At the r2SCAN+U level, monoclinic silver nickel fluoride (Ag$_5$Ni$_2$F$_{12}$) (No. 12) shows a C46 of 1.7 GPa.
At the r2SCAN+rVV10 level, C4H6AgN3O3S (P-1, No. 2) shows a C11 of 31.9 GPa, a C12 of 16.7 GPa, a C13 of 13.4 GPa, a C22 of 26.6 GPa, a C23 of 15.5 GPa and a C33 of 53.0 GPa.
At the r2SCAN+rVV10 level, monoclinic Ba$_2$S$_2$Se$_2$Sn (No. 11) shows a C11 of 56.5 GPa, a C12 of 17.3 GPa, a C13 of 25.2 GPa, a C22 of 59.2 GPa, a C23 of 15.5 GPa and a C33 of 63.2 GPa.
At the r2SCAN+rVV10 level, triclinic C$_5$H$_4$O$_2$N$_4$ (No. 2) shows a C45 of 6.3 GPa, a C46 of -3.0 GPa and a C56 of -4.5 GPa.
According to r2SCAN+rVV10, monoclinic Ag$_2$HgSe$_3$SnTe (No. 8) has a C44 of 17.6 GPa, a C55 of 15.9 GPa, a C66 of 6.1 GPa, a C15 of 3.3 GPa, a C25 of 3.7 GPa and a C35 of 3.6 GPa.
At the r2SCAN level, orthorhombic CuGa$_6$ intermetallic (No. 63) (remark: elastically unstable) shows a C44 of 14.4 GPa, a C55 of 14.5 GPa and a C66 of -3.6 GPa.
According to r2SCAN+rVV10, Nb3Te4 (P63/m) has a C11 of 99.0 GPa, a C12 of 37.5 GPa, a C13 of 49.1 GPa, a C33 of 140 GPa and a C44 of 58.5 GPa.
According to r2SCAN, monoclinic LaPt$_2$Sn$_2$ intermetallic (No. 11) has a C46 of -13.9 GPa.
At the r2SCAN level, orthorhombic V$_3$W intermetallic (No. 71) shows a C44 of 80.9 GPa, a C55 of 37.3 GPa and a C66 of 30.6 GPa.
At the r2SCAN level, Ca4PdAg3 (Pmm2) shows a C11 of 52.3 GPa, a C12 of 35.4 GPa, a C13 of 26.5 GPa, a C22 of 66.3 GPa, a C23 of 34.8 GPa and a C33 of 69.9 GPa.
According to r2SCAN, SmNi2B2 (C2/c) has a C46 of -16.8 GPa.
According to r2SCAN, CaVMnP2 (I-4m2) has a C11 of 129 GPa, a C12 of 45.7 GPa, a C13 of 35.2 GPa, a C33 of 69.1 GPa, a C44 of 17.8 GPa and a C66 of 56.9 GPa.
According to r2SCAN, tetragonal barium iron arsenide (BaFe$_8$As$_4$) (No. 87) has a C16 of 15.9 GPa.
According to r2SCAN, monoclinic barium tin oxide (Ba$_4$Sn$_2$O) (No. 11) (remark: elastically unstable) has a C11 of 47.9 GPa, a C12 of 8.5 GPa, a C13 of 14.5 GPa, a C22 of 31.7 GPa, a C23 of 11.8 GPa and a C33 of 45.6 GPa.
According to r2SCAN, cubic GdNiBi intermetallic (No. 216) has a C11 of 180 GPa, a C12 of 37.9 GPa and a C44 of 41.8 GPa.
At the r2SCAN level, monoclinic Sc$_3$SiTe$_2$ (No. 12) shows a C46 of 14.0 GPa.
According to r2SCAN, monoclinic thulium rhenium oxide (Tm$_5$Re$_2$O$_{12}$) (No. 12) has a C46 of 12.9 GPa.
At the r2SCAN level, Sm3(BO3)S3 (P-1) shows a C44 of 47.1 GPa, a C55 of 53.2 GPa, a C66 of 46.9 GPa, a C14 of -3.3 GPa, a C15 of 9.7 GPa and a C16 of 2.5 GPa.
According to r2SCAN, monoclinic O$_8$P$_2$RuSr (No. 12) has a C46 of -18.5 GPa.
According to r2SCAN, tetragonal gadolinium rhodium silicide (GdRhSi$_3$) (No. 107) has a C11 of 198 GPa, a C12 of 83.9 GPa, a C13 of 92.6 GPa, a C33 of 230 GPa, a C44 of 68.3 GPa and a C66 of 54.7 GPa.
According to r2SCAN, monoclinic La$_2$AlSn intermetallic (No. 11) has a C44 of 54.4 GPa, a C55 of 28.9 GPa, a C66 of 29.5 GPa, a C15 of -5.7 GPa, a C25 of 4.0 GPa and a C35 of -1.6 GPa.
At the r2SCAN level, orthorhombic cesium tetrafluoroaurate(III) (CsAuF$_4$) (No. 71) shows a C44 of 9.7 GPa, a C55 of 9.8 GPa and a C66 of 4.2 GPa.
According to r2SCAN, tetragonal YScCu$_2$ intermetallic (No. 123) has a C11 of 132 GPa, a C12 of 55.4 GPa, a C13 of 60.7 GPa, a C33 of 139 GPa, a C44 of 37.4 GPa and a C66 of 44.7 GPa.
According to r2SCAN, triclinic Cu$_2$S$_3$SeSnZn (No. 1) has a C11 of 97.8 GPa, a C12 of 61.0 GPa, a C13 of 61.3 GPa, a C22 of 98.0 GPa, a C23 of 61.3 GPa and a C33 of 99.2 GPa.
At the r2SCAN+U level, Sr2MnSbO6 (I4/m) shows a C11 of 285 GPa, a C12 of 89.5 GPa, a C13 of 103 GPa, a C33 of 200 GPa, a C44 of 69.6 GPa and a C66 of 104 GPa.
At the r2SCAN level, wurtz-stannite Cu$_2$MnSe$_4$Si shows a C11 of 103 GPa, a C12 of 51.3 GPa, a C13 of 44.8 GPa, a C22 of 97.6 GPa, a C23 of 43.8 GPa and a C33 of 122 GPa.
According to r2SCAN, tetragonal thallium nickel selenide (TlNi$_2$Se$_2$) (No. 139) has a C11 of 91.0 GPa, a C12 of 29.3 GPa, a C13 of 33.1 GPa, a C33 of 60.9 GPa, a C44 of 14.0 GPa and a C66 of 32.4 GPa.
According to r2SCAN, Rh4Sn3As (Pm) has a C44 of 56.0 GPa, a C55 of 73.2 GPa, a C66 of 91.6 GPa, a C15 of -7.2 GPa, a C25 of -1.2 GPa and a C35 of 3.4 GPa.
At the r2SCAN level, triclinic Rb$_2$UO$_2$Cl$_4$·2H$_2$O (No. 2) shows a C45 of -0.3 GPa, a C46 of -0.2 GPa and a C56 of -3.1 GPa.
According to r2SCAN, CaAgVO4 (P21/m) (remark: elastically unstable) has a C44 of -1.0 GPa, a C55 of 5.9 GPa, a C66 of -6.9 GPa, a C15 of -3.7 GPa, a C25 of 4.3 GPa and a C35 of 14.6 GPa.
According to r2SCAN+U, monoclinic O$_6$Si$_2$SrV (No. 15) has a C44 of 60.1 GPa, a C55 of 64.1 GPa, a C66 of 91.3 GPa, a C15 of 7.8 GPa, a C25 of -4.5 GPa and a C35 of 27.7 GPa.
At the r2SCAN level, Ba2(Se2O5)(SeO3) (P-1) shows a C45 of 2.3 GPa, a C46 of -1.6 GPa and a C56 of -0.2 GPa.